Calculated properties

r2SCAN meta-GGA predicts that Y4Ni2SnGe4 (space group C2/m) has a unscreened plasma energy of free electrons of 2.34 eV, a least unscreened plasma energy over polarisations of 1.99 eV, a lowest plasmon of 15.27 eV, a sunlight absorbed by an opaque piece of 47 %, a daylight through a 10 nm film of 25 % and a width of hyperbolic range of 0.00 eV. r2SCAN meta-GGA predicts that Hg3(AsO4)2 (space group P21/c) has a calculated band gap of 1.61 eV.